First-principles data

Crystal	Space group	Theory	Result
Cu2InAlS4	I-4, #82	DFT-HSE06	unit cell volume 321.1 Å³; number of formula units Z 2
Cs2AgAuCl5F	Fmm2, #42	DFT-PBEsol	cell volume V (Z = 4) 1083 Å³
Sr3PbSn2O9	P-3m1, #164	MS-PBEl	volume of the unit cell 215.8 Å³; number of atoms in the cell 15
W3TiN4	Pm, #6	DFT-PBEsol	volume of the conventional unit cell (8 atoms) 90.15 Å³
Al4PN3	Cm	MACE-MPA-0 (machine-learned potential)	volume of the unit cell (16 atoms) 206.2 Å³
TbFe2B2	I4/mmm	DFT-PBEsol	unit cell volume 115.9 Å³; number of formula units Z 2
Be2C	Fm-3m	PET-OMAD-S (machine-learned potential)	unit cell volume (Z = 4) 80.33 Å³
SrZrO3	P4/mbm, #127	SevenNet-l3i5 (machine-learned potential)	unit cell volume (Z = 2) 144.3 Å³
Ta2SnC	P6_3/mmc, #194	DFT-r2SCAN	volume of the conventional unit cell 125.4 Å³; number of atoms in the cell 8
BeMnO2	I-42d, #122	r²SCAN+U	volume of the unit cell (Z = 4) 151.4 Å³
K4Ca2Sb2Te	I4/mmm, #139	r²SCAN+rVV10	volume of the unit cell 735.5 Å³; number of formula units Z 2
ZrAuNi4	F-43m	DFT-r2SCAN	volume of the conventional unit cell (24 atoms) 311.5 Å³
lithiated spinel LiTiO2	-	DFT-r2SCAN	unit cell volume 577.3 Å³; number of formula units Z 16; volume per atom 9.020 Å³
Bi5As4Te	Immm	PET-OMat-S (machine-learned potential)	volume of the conventional unit cell 574.4 Å³; number of atoms in the cell 20
Ta4CN	P21/m	DFT-r2SCAN	unit cell volume 163.0 Å³; number of formula units Z 2; volume per atom 13.58 Å³
filled skutterudite EuOs4Sb12	-	DFT-r2SCAN	unit cell volume (34 atoms) 823.1 Å³
NaLiBi2Te2Se2	R-3m, #166	r²SCAN+rVV10	unit-cell volume (hexagonal axes, 24 atoms) 670.8 Å³
Ba5(BO3)3F	Pnma, #62	DFT-r2SCAN	unit cell volume 1167 Å³; number of atoms in the cell 72
RuSbP	Pmn21	SevenNet-0 (machine-learned potential)	unit cell volume 110.1 Å³; number of atoms in the cell 6; volume per atom 18.35 Å³
FeCo4Ga3	P4/mmm	SOGGA11	unit cell volume (8 atoms) 99.75 Å³
Ba4Lu6O13	Iba2, #45	DFT-r2SCAN	unit-cell volume 1524 Å³; number of atoms in the cell 92; volume per atom 16.56 Å³
Si5Ge3Sn2	R3m, #160	DFT-r2SCAN	conventional cell volume (hexagonal axes) 709.0 Å³; number of formula units Z 3
NbP	F-43m, #216	SevenNet-l3i5 (machine-learned potential)	volume of the conventional unit cell 171.7 Å³; number of formula units Z 4
Rb2TlTeSe	P2_1/m, #11	r²SCAN+rVV10	unit cell volume (10 atoms) 383.0 Å³
Sc2Mo2BC2	P1	DFT-HSE06	conventional cell volume (Z = 2) 186.0 Å³
CsRbSe	P4/nmm	r²SCAN+rVV10	cell volume (6 atoms) 247.4 Å³
PbCdSn2Se2S2	C2/m, #12	DFT (LDA)	unit cell volume 388.0 Å³; number of formula units Z 2
Lu2O3	P-4m2, #115	DFT-r2SCAN	conventional cell volume 73.20 Å³; number of formula units Z 1; volume per atom 14.64 Å³
TiAl3-type VPd3	-	DFT-PBEsol	volume of the conventional unit cell (8 atoms) 112.1 Å³
CrGe2O6	Cmmm, #65	r²SCAN+U	conventional cell volume 338.0 Å³; number of atoms in the cell 36
Mg5RhCu	C2/m	SOGGA	unit-cell volume 261.7 Å³; number of formula units Z 2; volume per atom 18.70 Å³
ScTiSbO6	P-31c	r²SCAN+rVV10	unit-cell volume 203.9 Å³; number of atoms in the cell 18